{"compound": "AcN2", "space_group": "C2/c", "method": "DFT (r2SCAN)", "E above hull [meV/atom]": 0.0, "E_coh [eV/atom]": 5.30, "DOS at the Fermi level [per eV per atom]": 0.55, "unrenormalized Sommerfeld coefficient γ0 [mJ/(mol K²)]": 3.87, "theoretical density [g/cm^3]": 8.76, "spin-orbit-corrected formation energy per atom [eV/atom]": -0.927}
{"compound": "EuY3", "space_group": "Imm2", "method": "DFT (r2SCAN)", "E above hull [meV/atom]": 26, "E_coh [eV/atom]": 3.61, "DOS at the Fermi level [per eV per atom]": 0.66, "unrenormalized Sommerfeld coefficient γ0 [mJ/(mol K²)]": 6.20, "theoretical density [g/cm^3]": 4.98}
{"compound": "La₃Ag₅", "space_group": "Fdd2, #43", "method": "DFT (r2SCAN)", "E above hull [meV/atom]": 56, "E_coh [eV/atom]": 3.50, "DOS at the Fermi level [per eV per atom]": 0.74, "unrenormalized Sommerfeld coefficient γ0 [mJ/(mol K²)]": 13.84, "theoretical density [g/cm^3]": 7.71}
{"compound": "Ca₆AuIn₂", "space_group": "P4₂/mnm, #136", "method": "DFT (r2SCAN)", "E above hull [meV/atom]": 17, "E_coh [eV/atom]": 2.83, "DOS at the Fermi level [per eV per atom]": 0.33, "unrenormalized Sommerfeld coefficient γ0 [mJ/(mol K²)]": 7.11, "theoretical density [g/cm^3]": 3.95, "spin-orbit-corrected formation energy per atom [eV/atom]": -0.527}
{"compound": "SrPtIn", "space_group": "P2₁/m, #11", "method": "DFT (r2SCAN)", "E above hull [meV/atom]": 15, "E_coh [eV/atom]": 4.16, "DOS at the Fermi level [per eV per atom]": 0.54, "unrenormalized Sommerfeld coefficient γ0 [mJ/(mol K²)]": 3.84, "theoretical density [g/cm^3]": 8.98, "spin-orbit-corrected formation energy per atom [eV/atom]": -0.838}
{"compound": "CaLaNiGa", "space_group": "Amm2, #38", "method": "DFT (r2SCAN)", "E above hull [meV/atom]": 97, "E_coh [eV/atom]": 3.74, "DOS at the Fermi level [per eV per atom]": 0.76, "unrenormalized Sommerfeld coefficient γ0 [mJ/(mol K²)]": 7.20, "theoretical density [g/cm^3]": 5.17}
{"compound": "Ba₂Au₅Al₅", "space_group": "Amm2, #38", "method": "DFT (r2SCAN)", "E above hull [meV/atom]": 0.0, "E_coh [eV/atom]": 3.95, "DOS at the Fermi level [per eV per atom]": 0.31, "unrenormalized Sommerfeld coefficient γ0 [mJ/(mol K²)]": 8.8, "theoretical density [g/cm^3]": 9.00, "spin-orbit-corrected formation energy per atom [eV/atom]": -0.708}
{"compound": "CoCu₇", "space_group": "Fm3̄m, #225", "method": "DFT (r2SCAN)", "E above hull [meV/atom]": 66, "E_coh [eV/atom]": 3.93, "DOS at the Fermi level [per eV per atom]": 0.31, "unrenormalized Sommerfeld coefficient γ0 [mJ/(mol K²)]": 5.92, "theoretical density [g/cm^3]": 9.09}
{"compound": "Mg₁₂Zn₂In₅", "space_group": "C2/m, #12", "method": "DFT (r2SCAN)", "E above hull [meV/atom]": 85, "E_coh [eV/atom]": 1.91, "DOS at the Fermi level [per eV per atom]": 0.36, "unrenormalized Sommerfeld coefficient γ0 [mJ/(mol K²)]": 16.1, "theoretical density [g/cm^3]": 3.91}
{"compound": "Ga₆Al", "space_group": "P4/mmm, #123", "method": "DFT (r2SCAN)", "E above hull [meV/atom]": 118, "E_coh [eV/atom]": 2.83, "DOS at the Fermi level [per eV per atom]": 0.36, "unrenormalized Sommerfeld coefficient γ0 [mJ/(mol K²)]": 5.95, "theoretical density [g/cm^3]": 5.84}
{"compound": "Cu₆FeTiSe₈", "space_group": "P4̄2m, #111", "method": "DFT (r2SCAN)", "E above hull [meV/atom]": 0.0, "E_coh [eV/atom]": 3.78, "DOS at the Fermi level [per eV per atom]": 0.44, "unrenormalized Sommerfeld coefficient γ0 [mJ/(mol K²)]": 16.5, "theoretical density [g/cm^3]": 5.32}
{"compound": "Y₂Ru₂Ga", "space_group": "Immm, #71", "method": "DFT (r2SCAN)", "E above hull [meV/atom]": 8, "E_coh [eV/atom]": 5.23, "DOS at the Fermi level [per eV per atom]": 0.71, "unrenormalized Sommerfeld coefficient γ0 [mJ/(mol K²)]": 8.35, "theoretical density [g/cm^3]": 7.47}
{"compound": "Pt2PdAl", "space_group": "Fmmm", "method": "DFT (r2SCAN)", "E above hull [meV/atom]": 3, "E_coh [eV/atom]": 5.47, "DOS at the Fermi level [per eV per atom]": 0.52, "unrenormalized Sommerfeld coefficient γ0 [mJ/(mol K²)]": 4.92, "theoretical density [g/cm^3]": 14.82, "spin-orbit-corrected formation energy per atom [eV/atom]": -0.686}
{"compound": "V12ZnSn3", "space_group": "Pmmm", "method": "DFT (r2SCAN)", "E above hull [meV/atom]": 21, "E_coh [eV/atom]": 4.31, "DOS at the Fermi level [per eV per atom]": 0.54, "unrenormalized Sommerfeld coefficient γ0 [mJ/(mol K²)]": 20.5, "theoretical density [g/cm^3]": 6.96, "spin-orbit-corrected formation energy per atom [eV/atom]": -0.101}
{"compound": "PuFe2GeC", "space_group": "Cmcm", "method": "DFT (r2SCAN)", "E above hull [meV/atom]": 49, "E_coh [eV/atom]": 5.05, "DOS at the Fermi level [per eV per atom]": 0.94, "unrenormalized Sommerfeld coefficient γ0 [mJ/(mol K²)]": 11.05, "theoretical density [g/cm^3]": 10.17, "spin-orbit-corrected formation energy per atom [eV/atom]": -0.254}
{"compound": "La₃Pd₂Au", "space_group": "R3̄c, #167", "method": "DFT (r2SCAN)", "E above hull [meV/atom]": 102, "E_coh [eV/atom]": 4.66, "DOS at the Fermi level [per eV per atom]": 0.88, "unrenormalized Sommerfeld coefficient γ0 [mJ/(mol K²)]": 12.48, "theoretical density [g/cm^3]": 8.08, "spin-orbit-corrected formation energy per atom [eV/atom]": -0.765}
{"compound": "SrAl₃", "space_group": "P6₃/mmc, #194", "method": "DFT (r2SCAN)", "E above hull [meV/atom]": 43, "E_coh [eV/atom]": 3.37, "DOS at the Fermi level [per eV per atom]": 0.42, "unrenormalized Sommerfeld coefficient γ0 [mJ/(mol K²)]": 3.96, "theoretical density [g/cm^3]": 3.19}
{"compound": "SrAuGa₃", "space_group": "I4mm, #107", "method": "DFT (r2SCAN)", "E above hull [meV/atom]": 6, "E_coh [eV/atom]": 3.33, "DOS at the Fermi level [per eV per atom]": 0.33, "unrenormalized Sommerfeld coefficient γ0 [mJ/(mol K²)]": 3.95, "theoretical density [g/cm^3]": 7.78, "spin-orbit-corrected formation energy per atom [eV/atom]": -0.598}
{"compound": "Ag₄In₂Ga", "space_group": "P3m1, #156", "method": "DFT (r2SCAN)", "E above hull [meV/atom]": 82, "E_coh [eV/atom]": 2.70, "DOS at the Fermi level [per eV per atom]": 0.31, "unrenormalized Sommerfeld coefficient γ0 [mJ/(mol K²)]": 5.11, "theoretical density [g/cm^3]": 9.08}
{"compound": "Cs3NaU2Te6", "space_group": "C2/m", "method": "r2SCAN+rVV10", "E above hull [meV/atom]": 0.0, "E_coh [eV/atom]": 3.76, "DOS at the Fermi level [per eV per atom]": 0.19, "unrenormalized Sommerfeld coefficient γ0 [mJ/(mol K²)]": 5.4, "theoretical density [g/cm^3]": 5.73, "spin-orbit-corrected formation energy per atom [eV/atom]": -1.222}
{"compound": "HfTi₂Ni", "space_group": "P4/mmm, #123", "method": "DFT (r2SCAN)", "E above hull [meV/atom]": 101, "E_coh [eV/atom]": 5.24, "DOS at the Fermi level [per eV per atom]": 0.95, "unrenormalized Sommerfeld coefficient γ0 [mJ/(mol K²)]": 8.92, "theoretical density [g/cm^3]": 8.46, "spin-orbit-corrected formation energy per atom [eV/atom]": -0.154}
{"compound": "WNi₄P₁₆", "space_group": "C2/c, #15", "method": "DFT (r2SCAN)", "E above hull [meV/atom]": 12, "E_coh [eV/atom]": 4.16, "DOS at the Fermi level [per eV per atom]": 0.39, "unrenormalized Sommerfeld coefficient γ0 [mJ/(mol K²)]": 19.1, "theoretical density [g/cm^3]": 4.99, "spin-orbit-corrected formation energy per atom [eV/atom]": -0.309}
{"compound": "Nb₅Se₈", "space_group": "C2/m, #12", "method": "r2SCAN+rVV10", "E above hull [meV/atom]": 36, "E_coh [eV/atom]": 5.28, "DOS at the Fermi level [per eV per atom]": 0.28, "unrenormalized Sommerfeld coefficient γ0 [mJ/(mol K²)]": 8.6, "theoretical density [g/cm^3]": 6.73}
{"compound": "CaRhAl₁₁", "space_group": "C2/m, #12", "method": "DFT (r2SCAN)", "E above hull [meV/atom]": 54, "E_coh [eV/atom]": 3.89, "DOS at the Fermi level [per eV per atom]": 0.36, "unrenormalized Sommerfeld coefficient γ0 [mJ/(mol K²)]": 10.9, "theoretical density [g/cm^3]": 3.32}
{"compound": "Cs₃AgMg₂Br₉", "space_group": "P3̄m1, #164", "method": "r2SCAN+rVV10", "E above hull [meV/atom]": 60, "E_coh [eV/atom]": 3.08, "DOS at the Fermi level [per eV per atom]": 0.20, "unrenormalized Sommerfeld coefficient γ0 [mJ/(mol K²)]": 7.0, "theoretical density [g/cm^3]": 4.54}
{"compound": "Mg₂AuGa₈", "space_group": "P4/mmm, #123", "method": "DFT (r2SCAN)", "E above hull [meV/atom]": 119, "E_coh [eV/atom]": 2.73, "DOS at the Fermi level [per eV per atom]": 0.39, "unrenormalized Sommerfeld coefficient γ0 [mJ/(mol K²)]": 10.1, "theoretical density [g/cm^3]": 6.66, "spin-orbit-corrected formation energy per atom [eV/atom]": -0.053}
{"compound": "Ca3AuGa3Sn2", "space_group": "P-62m", "method": "DFT (r2SCAN)", "E above hull [meV/atom]": 64, "E_coh [eV/atom]": 3.35, "DOS at the Fermi level [per eV per atom]": 0.19, "unrenormalized Sommerfeld coefficient γ0 [mJ/(mol K²)]": 4.05, "theoretical density [g/cm^3]": 6.07, "spin-orbit-corrected formation energy per atom [eV/atom]": -0.609}
{"compound": "FeNiGaAl", "space_group": "F4̄3m, #216", "method": "DFT (r2SCAN)", "E above hull [meV/atom]": 92, "E_coh [eV/atom]": 4.25, "DOS at the Fermi level [per eV per atom]": 0.44, "unrenormalized Sommerfeld coefficient γ0 [mJ/(mol K²)]": 4.16, "theoretical density [g/cm^3]": 7.30}
{"compound": "Mg₂ZrPd", "space_group": "Cmcm, #63", "method": "DFT (r2SCAN)", "E above hull [meV/atom]": 79, "E_coh [eV/atom]": 3.63, "DOS at the Fermi level [per eV per atom]": 0.61, "unrenormalized Sommerfeld coefficient γ0 [mJ/(mol K²)]": 5.80, "theoretical density [g/cm^3]": 5.16}
{"compound": "CeCo₄B", "space_group": "P6/mmm, #191", "method": "DFT (r2SCAN)", "E above hull [meV/atom]": 40, "E_coh [eV/atom]": 5.03, "DOS at the Fermi level [per eV per atom]": 0.84, "unrenormalized Sommerfeld coefficient γ0 [mJ/(mol K²)]": 11.88, "theoretical density [g/cm^3]": 8.66}
{"compound": "InRh4Te8", "space_group": "F-43m", "method": "r2SCAN+rVV10", "E above hull [meV/atom]": 75, "E_coh [eV/atom]": 3.94, "DOS at the Fermi level [per eV per atom]": 0.50, "unrenormalized Sommerfeld coefficient γ0 [mJ/(mol K²)]": 15.5, "theoretical density [g/cm^3]": 7.12, "spin-orbit-corrected formation energy per atom [eV/atom]": -0.405}
{"compound": "Sr₂Zn₅Sn", "space_group": "Cmcm, #63", "method": "DFT (r2SCAN)", "E above hull [meV/atom]": 70, "E_coh [eV/atom]": 2.11, "DOS at the Fermi level [per eV per atom]": 0.61, "unrenormalized Sommerfeld coefficient γ0 [mJ/(mol K²)]": 11.52, "theoretical density [g/cm^3]": 5.74, "spin-orbit-corrected formation energy per atom [eV/atom]": -0.334}